Crystal & Space group & System & Functional & Remark & Result \\
\hline
CdZn3Te4 & P-4m2 & - & r²SCAN+D4 & - & lowest optical phonon frequency at Γ (imaginary shown as negative) 37.31 cm⁻¹; ⟨ε$_∞$⟩ 7.778; zero-frequency electronic refractive index (directional average) 2.789 \\
NaGaAs & C2/m & at p = 1.5 GPa & r2SCAN & - & lowest optical phonon frequency at Γ (imaginary shown as negative) 84.75 cm⁻¹ \\
Mg2HfZr7Zn2 & I4mm & - & PBEsol & - & lowest optical phonon frequency at Γ (imaginary shown as negative) 72.39 cm⁻¹ \\
Mg$_6$InGa$_5$ & C2/m & - & PBEsol & - & lowest optical phonon frequency at Γ (imaginary shown as negative) 43.50 cm⁻¹ \\
NiSi & Pmmn & - & PBEsol & - & lowest optical phonon frequency at Γ (imaginary shown as negative) 180.6 cm⁻¹ \\
Pb5Se4Te & P3m1 & - & SevenNet-l3i5 (machine-learned potential) & - & lowest optical phonon frequency at Γ (imaginary shown as negative) -32.26 cm⁻¹ \\
LaPdNi$_4$ & Cmmm & - & HSE06 & doubtful & lowest optical phonon frequency at Γ (imaginary shown as negative) 67.20 cm⁻¹ \\
Sr$_3$Au$_2$Fe$_2$O$_5$Se$_2$ & I4/mmm & - & PET-OMat-S (machine-learned potential) & - & lowest optical phonon frequency at Γ (imaginary shown as negative) -61.86 cm⁻¹ \\
In$_2$Al$_2$PAs$_3$ & P3m1 & under biaxial strain of -2.4% in the (10-10) plane & HSE06 & - & lowest optical phonon frequency at Γ (imaginary shown as negative) 40.70 cm⁻¹ \\
Ta$_3$Cr$_2$ & R-3m & - & PBEsol & - & lowest optical phonon frequency at Γ (imaginary shown as negative) 141.8 cm⁻¹ \\
WRuCoNi & Pmmm & under biaxial strain of +1% in the (001) plane & PET-OMat-S (machine-learned potential) & - & lowest optical phonon frequency at Γ (imaginary shown as negative) 103.6 cm⁻¹ \\
In$_3$Ga$_5$Se$_5$S$_3$ & P3m1 & under biaxial strain of +0.75% in the (0001) plane & r²SCAN+D3(BJ) & - & lowest optical phonon frequency at Γ (imaginary shown as negative) 12.93 cm⁻¹ \\
Hf$_4$AlPC$_2$ & P-6m2 & using the Hf$_4$InPC$_2$ cell parameters & PBEsol & - & lowest optical phonon frequency at Γ (imaginary shown as negative) 65.89 cm⁻¹ \\
Au$_2$In$_2$TeSe$_3$ & C2 & - & r2SCAN & - & lowest optical phonon frequency at Γ (imaginary shown as negative) 26.13 cm⁻¹ \\
CaRhCu$_4$ & F-43m & - & PBEsol & - & lowest optical phonon frequency at Γ (imaginary shown as negative) 101.8 cm⁻¹; electron-phonon coupling strength λ 0.202; electronic MFP λ$_e$ (T = 300 K) 7.933 nm \\
Ga$_5$P$_4$Sb & I-4m2 & - & PET-OMAD-S (machine-learned potential) & - & lowest optical phonon frequency at Γ (imaginary shown as negative) 54.00 cm⁻¹ \\
PbGe3Si2N8 & R3m & - & PBEsol & - & lowest optical phonon frequency at Γ (imaginary shown as negative) 137.2 cm⁻¹; ⟨ε$_∞$⟩ 7.388; lattice thermal conductivity (κ$_{xx}$ + κ$_{yy}$ + κ$_{zz}$)/3 at 300 K 13.59 W/mK; κ$_{ph}$(300 K) perpendicular to the c axis 13.53 W/mK; c-axis component of the lattice thermal conductivity tensor at 300 K 13.71 W/mK; average lattice thermal conductivity of the isotopically pure crystal at 300 K 13.86 W/mK \\
ZrIr$_2$Ni & P4/mmm & - & LDA & - & lowest optical phonon frequency at Γ (imaginary shown as negative) 143.2 cm⁻¹ \\
V$_2$STe$_3$ & P-3m1 & - & rVV10 & - & lowest optical phonon frequency at Γ (imaginary shown as negative) 13.28 cm⁻¹ \\
Fr2ZrH6 & P-3m1 & - & PET-MAD-S 1.6+D3(BJ) (machine-learned potential) & - & lowest optical phonon frequency at Γ (imaginary shown as negative) -442.9 cm⁻¹ \\
Cs2ThPbSeS3 & Pm & - & PBEsol & - & lowest optical phonon frequency at Γ (imaginary shown as negative) 35.16 cm⁻¹; ⟨ε$_∞$⟩ 5.888; zero-frequency electronic refractive index (directional average) 2.427 \\
In5P2AsSb2 & I-4m2 & - & r2SCAN & - & lowest optical phonon frequency at Γ (imaginary shown as negative) 34.82 cm⁻¹ \\
Cd$_2$SnPbGe$_2$P$_2$As$_2$ & P1 & under biaxial strain of +1.6% in the (100) plane & PBEsol & - & lowest optical phonon frequency at Γ (imaginary shown as negative) 31.36 cm⁻¹ \\
Ag$_6$In & C2/m & - & PBEsol & - & lowest optical phonon frequency at Γ (imaginary shown as negative) 72.17 cm⁻¹ \\
MgCd$_2$Zn$_3$S$_6$ & P3m1 & - & PBEsol & - & lowest optical phonon frequency at Γ (imaginary shown as negative) 30.85 cm⁻¹; ⟨ε$_∞$⟩ 5.792; lattice thermal conductivity (κ$_{xx}$ + κ$_{yy}$ + κ$_{zz}$)/3 at 300 K 8.576 W/mK; κ$_{ph}$(300 K) perpendicular to the c axis 9.933 W/mK; average lattice thermal conductivity of the isotopically pure crystal at 300 K 8.917 W/mK; zero-frequency electronic refractive index (directional average) 2.407 \\
CaAgSeBr & R-3m & - & rVV10 & - & lowest optical phonon frequency at Γ (imaginary shown as negative) 37.36 cm⁻¹ \\
MgCd$_2$S$_3$ & P3m1 & under biaxial strain of -2% in the (0001) plane & PBEsol & - & lowest optical phonon frequency at Γ (imaginary shown as negative) 26.22 cm⁻¹; ⟨ε$_∞$⟩ 5.449; zero-frequency electronic refractive index (directional average) 2.334 \\
InGa2Al2P5 & I-4m2 & - & r2SCAN & - & lowest optical phonon frequency at Γ (imaginary shown as negative) 69.52 cm⁻¹; lattice thermal conductivity (κ$_{xx}$ + κ$_{yy}$ + κ$_{zz}$)/3 at 300 K 32.50 W/mK; κ$_{ph}$(300 K) perpendicular to the c axis 39.33 W/mK; average lattice thermal conductivity of the isotopically pure crystal at 300 K 33.28 W/mK \\
YCoNiB$_2$ & I-4m2 & - & HSE06 & - & lowest optical phonon frequency at Γ (imaginary shown as negative) 163.4 cm⁻¹ \\
Li$_3$PSe$_4$ & Pmn2$_1$ & at p = 1.5 GPa & PBEsol & - & lowest optical phonon frequency at Γ (imaginary shown as negative) 28.13 cm⁻¹; ⟨ε$_∞$⟩ 5.451; zero-frequency electronic refractive index (directional average) 2.335 \\
AgGa$_4$AlSe$_8$ & P-42m & - & HISS+SOC & - & lowest optical phonon frequency at Γ (imaginary shown as negative) 43.97 cm⁻¹ \\
HfNiZn2 & F-43m & on the lattice of HfPdZn2 & MACE-MPA-0 (machine-learned potential) & - & lowest optical phonon frequency at Γ (imaginary shown as negative) 97.76 cm⁻¹ \\